Crystal, Space group, System, Functional, Result
TiMnCo2Ir2Ga2, P-4m2, -, r2SCAN, energy above hull 0.0 meV/atom; cohesive energy 5.25 eV/atom; states at Fermi level 0.21 per eV per atom; unenhanced Sommerfeld coefficient 4.08 mJ/(mol K²); density 11.74 g/cm³; formation energy with spin-orbit coupling -0.576 eV/atom
RuCo5Cu2, "Immm, #71", +1.5% [001]/[100] shear strain, PBEsol+DMFT, electronic heat capacity coefficient γ 132.40 mJ/(mol K²)